First-principles data

With DFT (r2SCAN), we obtain for Cd9Pd2Ba in I41/amd a formation enthalpy of -0.34 eV atom⁻¹.
Calculations on WFe5Si4 in P4/mmm with DFT (r2SCAN) yield a calculated energy gap including spin-orbit interaction of 0.00 eV.
Calculations on FeOs2Be3 in P63/mmc with DFT (r2SCAN) yield an electronic DOS at the Fermi energy of 0.67 per eV per atom.
With r²SCAN + SOC, we obtain for electrons in the conduction band of Ag2BaGeSeS3 in P1 (remark: The undoped crystal's own electrons and holes change the coefficient by 10 μV/K or more up to 10¹⁸ per cm³ at 900 K, and the second set's often at heavier doping and lower temperature too. Those values hang on the gap, and on giving electrons and holes the same relaxation time. r2SCAN usually makes a gap too narrow. HSE06 gives these bands a gap of 1.46 eV) a thermoelectric power at 600 K and a carrier density of 1e+18 cm⁻³ of -512 uV/K, a thermoelectric power at 600 K and a carrier density of 1e+19 cm⁻³ of -317 uV/K, a thermoelectric power at 600 K and a carrier density of 1e+20 cm⁻³ of -145 uV/K and a thermoelectric power at 600 K and a carrier density of 1e+21 cm⁻³ of -56 uV/K.